Computed values

Tl<sub>2</sub>VI<sub>4</sub>Cl<sub>2</sub> (No. 12)
functional: r2SCAN+U+rVV10
mean electron effective mass: 5.80 m_e

R-Nb<sub>2</sub>O<sub>5</sub>, +2% biaxial strain in (010), no Poisson relaxation
functional: PBEsol
mean electron effective mass: 0.66 m_e
observed: unstrained Nb2O5 (phase not stated): electron mass 3 m_e (density-of-states)

3R-MoSe<sub>2</sub> (No. 160), +1% uniaxial strain parallel to [0001]
functional: LDA
mean electron effective mass: 0.57 m_e
observed: MoSe2 (P63/mmc): electron mass 0.8 m_e (monolayer)

Sr<sub>2</sub>CeTaO<sub>6</sub> (No. 14)
functional: r2SCAN+U
mean electron effective mass: 1.00 m_e

Ca<sub>3</sub>Mg<sub>2</sub>Cu<sub>2</sub>P<sub>4</sub> (No. 164)
functional: PBEsol
remark: doubtful: the gap is so narrow that the bands may be inverted
mean electron effective mass: 0.47 m_e

Cs<sub>2</sub>LiYBi<sub>2</sub> (No. 72)
functional: r2SCAN+rVV10
mean electron effective mass: 1.70 m_e

As2SeSBr2 (Pm)
functional: TASK
mean electron effective mass: 0.51 m_e

LiAc<sub>3</sub>Mn<sub>2</sub>O<sub>9</sub> (No. 164)
functional: r2SCAN+U
mean electron effective mass: 1.50 m_e

In<sub>7</sub>GaSe<sub>4</sub>S<sub>4</sub> (No. 156), under uniaxial strain of +1.5% in the [0001] direction, other dimensions fixed
functional: rev-vdW-DF2
mean electron effective mass: 0.12 m_e

CuAlBr<sub>4</sub> (No. 82)
functional: AM05
mean electron effective mass: 0.41 m_e

KInS2 (Pna21)
functional: PBEsol
mean electron effective mass: 0.31 m_e

Gd<sub>4</sub>N<sub>2</sub>Se<sub>3</sub> (No. 12)
functional: r2SCAN
mean electron effective mass: 1.00 m_e

Pb<sub>4</sub>Sn<sub>4</sub>SeTe<sub>7</sub> (No. 160)
functional: rSCAN
remark: doubtful
mean electron effective mass: 0.14 m_e

Li<sub>2</sub>BiNpSe<sub>4</sub> (No. 10)
functional: r2SCAN
mean electron effective mass: 0.37 m_e

double perovskite Ba<sub>2</sub>ErRuO<sub>6</sub>
functional: r2SCAN
mean electron effective mass: 0.86 m_e

Na<sub>2</sub>Li<sub>2</sub>MoO<sub>4</sub> (No. 2)
functional: r2SCAN+U
mean electron effective mass: 6.70 m_e

InAl3Ga3P4Sb3 (Cm)
functional: vdW-DF-C09
mean electron effective mass: 0.32 m_e

lithium indium ruthenium hydride LiInRuH6 (#149)
functional: r2SCAN
mean electron effective mass: 0.58 m_e

YAgZrS<sub>4</sub> (No. 74)
functional: r2SCAN
mean electron effective mass: 0.44 m_e

In<sub>2</sub>Ga<sub>4</sub>AlAsSb<sub>6</sub> (No. 8)
functional: HISS
mean electron effective mass: 0.06 m_e

CsPbNbS<sub>4</sub> (No. 11)
functional: r2SCAN+rVV10
mean electron effective mass: 2.80 m_e

W2MoSe6 (P-6m2)
functional: GFN1-xTB (tight binding)
remark: doubtful: it relaxed to a cell whose proportions differ from the given one's by over 8%
mean electron effective mass: 1.07 m_e

NaAlSe<sub>2</sub> (No. 5)
functional: SCAN
mean electron effective mass: 0.37 m_e

BeCd<sub>5</sub>S<sub>4</sub>Se<sub>2</sub> (No. 8)
functional: optB88-vdW
mean electron effective mass: 0.13 m_e

C<sub>11</sub>H<sub>17</sub>NS<sub>3</sub> (No. 1)
functional: r2SCAN+D3(BJ)
remark: doubtful
mean electron effective mass: 5.40 m_e

MnBrCl (C2/m)
functional: r2SCAN+U+rVV10
mean electron effective mass: 2.10 m_e

PbHg<sub>3</sub>CdZn<sub>4</sub>Sn<sub>3</sub>O<sub>16</sub> (No. 3)
functional: HSE06 with spin-orbit coupling where it matters, over all directions
mean electron effective mass: 0.21 m_e

Ni<sub>3</sub>(AsO<sub>4</sub>)<sub>2</sub> (No. 2)
functional: r2SCAN+U
mean electron effective mass: 0.42 m_e

CsMgBeI5 (P1)
functional: TASK
remark: doubtful
mean electron effective mass: 1.30 m_e

NaPS<sub>2</sub> (No. 15)
functional: PBEsol
mean electron effective mass: 0.43 m_e

Cs<sub>2</sub>ZrBr<sub>2</sub>F<sub>4</sub> (No. 139)
functional: r2SCAN+rVV10
mean electron effective mass: 10.00 m_e

Na<sub>3</sub>P (No. 221)
functional: revTPSS
mean electron effective mass: 0.19 m_e